Simulation summary

With r2SCAN+U, we obtain for Fe₄Co₄Sr₈O₂₃ in Imm2 an average atomic basin volume of strontium from Bader analysis of 15.1 Å^3, an average atomic basin volume of cobalt from Bader analysis of 7.7 Å^3, an average atomic basin volume of iron from Bader analysis of 6.9 Å^3 and an average atomic basin volume of oxygen from Bader analysis of 12.0 Å^3.
Calculations on Al₃Zn₅Ca₂ in P4̄m2 with r²SCAN yield a real part of the dielectric constant at a wavelength of 633 nm of -4.9 and an ε2 at 633 nm of 20.
With r2SCAN+rVV10, we obtain for Pb(001) deposited on Ti-ended Ti₂AlN(0001) a work of separation of 2.64 J/m², a work of adhesion Wad (at most 2γ_metal) of 0.933 J/m², a contact angle of 0 degrees and an interlayer distance at the interface of 2.43 Å.
Calculations on Al–Ge–Sr–O glass (20.2 at.% Al, 13.7 at.% Ge, 4.2 at.% Sr and 61.9 at.% O) with r2SCAN+rVV10 (remark: a learned potential made the glass) yield a cv (harmonic, 100 K) of 0.219 kJ/(kg K), a cv (harmonic, 150 K) of 0.341 kJ/(kg K), a cv (harmonic, 200 K) of 0.442 kJ/(kg K), a cv (harmonic, 250 K) of 0.524 kJ/(kg K), a cv (harmonic, 300 K) of 0.588 kJ/(kg K) and a cv (harmonic, 400 K) of 0.677 kJ/(kg K).
Calculations on ZnIBr₂ in P1 with r2SCAN+rVV10 yield an E(VB) − E(VB−1) of 0.06 eV.
Calculations on PdSm₂O₄ in Cmce with r2SCAN shifted to the HSE06 gap (remark: 4f levels left out) yield a calculated excess of the optical onset over the energy gap of 0.84 eV, a direct absorption edge (α = 10 μm⁻¹) of 2.55 eV, a linear absorption coefficient (direct transitions, 589 nm) of 0.026 per μm and an ideal solar cell efficiency for a 0.5 μm thick absorber with direct absorption only of 8.1 %.
With r²SCAN, we obtain for Mg₂Sr₄Ba₃ in C2/m a single-crystal elastic constant C44 of 5.7 GPa, a single-crystal elastic constant C55 of 11.0 GPa, a single-crystal elastic constant C66 of 10.6 GPa, a single-crystal elastic constant C15 of 0.9 GPa, a single-crystal elastic constant C25 of 0.0 GPa and a single-crystal elastic constant C35 of -1.4 GPa.
With PBEsol, we obtain for ordered Mg₀.₂₅Zn₀.₅Cd₀.₂₅Te in Pm a lowest q = 0 optical phonon frequency ν_opt (minus sign if imaginary) of 35.95 1/cm.
With r2SCAN+rVV10, we obtain for BaGaBi2 in C2/c a B0 of 33 GPa.
Calculations on TiVTaS6 in P3m1 (on the lattice of TiSnTaS6) with rVV10 yield an average DOS within approximately ±0.2 eV of the Fermi level of 0.520 states/eV per atom, a spin polarisation near the Fermi level of 42.17 % and a largest atomic spin magnetic moment of 1.156 Bohr magnetons.
With r2SCAN+rVV10, we obtain for GeTe glass (atomic ratio Ge:Te = 47:53) (remark: a learned potential made the glass) a density ρ of 5.509 g/cm³, a Young's modulus of 26.028 GPa, a mean coordination number (MCN) of 2.933, a bond length (mean) of 2.715 Å and a per-atom formation energy of 0.062 eV atom⁻¹.
With HSE06, we obtain for SrMoB₂O₆ in R3̄ an electronic dielectric constant of 3.49, a refr. index of 1.87, a birefringence of 0.199, an optical reflectivity at photon energies below Eg of 0.091 and an electronic polarizability of 12.7 Å³ per formula unit.
Calculations on CuMgScS3 in P21/m with r²SCAN yield a shear modulus μ of 21.6 GPa, a Young's modulus of 59.0 GPa, a Poisson's ratio ν of 0.36, a density ρ of 3.54 g/cm³, a bulk modulus of 71.9 GPa and a universal elastic anisotropy (AU) of 8.8.
Calculations on BiPd₂Ba₅ in I4/mcm with r²SCAN yield a Ba 5p orbital occupancy per atom of 6.0, a normalized first moment of the occupied Ba 5p projected density of states about EF of -14.45 eV, a Pd 4d orbital occupancy per atom of 9.7, a normalized first moment of the occupied Pd 4d projected density of states about EF of -2.75 eV, a Bi 6s orbital occupancy per atom of 1.9 and a normalized first moment of the occupied Bi 6s projected density of states about EF of -10.58 eV.
Calculations on NpRbBr₆ in C2/m with r2SCAN+rVV10 yield a mean atomic volume of 35.9 A^3/atom.
Calculations on La11Cu4Al9 in Cmmm with r²SCAN yield an electric field gradient (EFG) Vzz at copper nuclei of 7.13 ×10²¹ V/m², a Cu-site field-gradient asymmetry parameter of 0.37, a Cu NQCC (absolute value) of 37.9 MHz and a maximum copper nuclear quadrupole resonance (NQR) frequency of 19.4 MHz.